First-principles data

tetragonal Si3C2Ge (I-4m2) by HSE06 hybrid DFT => unit cell volume 158.0 Å³, number of formula units Z 2
trigonal tin dioxide (P-3m1) by PET-OMat-S+D3(BJ) (machine-learned potential) => cell volume V (Z = 1) 41.21 Å³
tetragonal SrInN (P4/nmm) by SG4 => cell volume V (Z = 2) 121.9 Å³, volume per atom 20.31 Å³
monoclinic Ca3Si4 (C2/c) by r2SCAN meta-GGA => unit cell volume 627.2 Å³, number of formula units Z 4